The Cl_{O} defect in amorphous O0.6667Ti0.3333 (average over sites, Fermi level at the valence band maximum, referenced to the Cl2 and O2 molecules) was studied in HSE06 (remark: this method failed its lab check; a learned potential made the glass; the carrier often lies away from the defect), where its ΔEf (charge state -1) equals 6.41 eV. Within r²SCAN, Lu on Si's site in amorphous SiO2 (mean over sites, Fermi level at the valence band's top, against hcp Lu and Si) (remark: the same calculation in HSE06 failed its lab check; a learned potential made the glass) is found to have a ΔEf (charge state 0) of 2.08 eV and a ΔEf (charge state -1) of 3.37 eV. The Y_{Zr} defect in amorphous O0.6667Zr0.1667Si0.1667 (averaged over sites, EF = E_VBM, chemical potentials from hcp Y and ω-phase Zr) was studied in r²SCAN (remark: the same calculation in HSE06 failed its lab check; a learned potential made the glass), where its ΔEf (charge state 0) equals 2.15 eV and its ΔEf (charge state -1) equals 2.54 eV. Within HSE06, the F_{i} defect in amorphous O0.6Y0.4 (average over sites, Fermi level at the valence band maximum, referenced to the F2 molecule) (remark: this method failed its lab check; a learned potential made the glass) is found to have a ΔEf (charge state -1) of -1.03 eV. Within r²SCAN, the Cl_{i} defect in amorphous O0.7143Ta0.2857 (average over sites, Fermi level at the valence band maximum, referenced to the Cl2 molecule) (remark: the same calculation in HSE06 failed its lab check; a learned potential made the glass) is found to have a ΔEf (charge state +1) of -0.53 eV, a ΔEf (charge state 0) of 1.15 eV and a ΔEf (charge state -1) of 1.96 eV. The Ir_{Si} defect in amorphous O0.4545Si0.3636N0.1818 (EF = E_VBM, μ_Ir = E(fcc Ir), μ_Si = E(elemental Si), energies per atom, average over sites) was studied in r²SCAN (remark: the same calculation in HSE06 failed its lab check in oxides; a learned potential made the glass), where its ΔEf (charge state +1) equals 7.78 eV, its ΔEf (charge state 0) equals 8.18 eV, its ΔEf (charge state -1) equals 10.24 eV and its ΔEf (charge state -2) equals 14.05 eV. Si on O's site in amorphous InGaZnO4 (mean over sites, Fermi level at the valence band's top, against Si and O2 molecules) was studied in r²SCAN (remark: the same calculation in HSE06 failed its lab check; a learned potential made the glass; only 2 of 6 sites gave a value), where its ΔEf (charge state 0) equals 3.37 eV. Be on La's site in amorphous La2O3 (mean over sites, Fermi level at the valence band's top, against hcp Be and double hcp La) was studied in r²SCAN (remark: the same calculation in HSE06 failed its lab check; a learned potential made the glass), where its ΔEf (charge state 0) equals 5.27 eV and its ΔEf (charge state -1) equals 5.36 eV. W on Al's site in amorphous LaAlO3 (mean over sites, Fermi level at the valence band's top, against bcc W and fcc Al) was studied in r²SCAN (remark: the same calculation in HSE06 failed its lab check; a learned potential made the glass), where its ΔEf (charge state +3) equals -1.41 eV, its ΔEf (charge state +2) equals 0.46 eV, its ΔEf (charge state +1) equals 2.93 eV, its ΔEf (charge state 0) equals 5.69 eV and its ΔEf (charge state -1) equals 9.06 eV. Within r²SCAN, the Na_{i} defect in amorphous O0.6364La0.1818Si0.1818 (average over sites, Fermi level at the valence band maximum, chemical potential of Na set to bcc metal) (remark: the same calculation in HSE06 failed its lab check; a learned potential made the glass) is found to have a ΔEf (charge state +1) of -3.36 eV and a ΔEf (charge state 0) of 0.79 eV. Within HSE06, the F_{i} defect in amorphous Si0.4N0.4O0.2 (average over sites, Fermi level at the valence band maximum, referenced to the F2 molecule) (remark: this method failed its lab check in oxides; a learned potential made the glass) is found to have a ΔEf (charge state -1) of -1.12 eV. The F_{i} defect in amorphous O0.6667Hf0.3333 (average over sites, Fermi level at the valence band maximum, referenced to the F2 molecule) was studied in HSE06 (remark: this method failed its lab check; a learned potential made the glass), where its ΔEf (charge state 0) equals -0.87 eV and its ΔEf (charge state -1) equals 0.10 eV.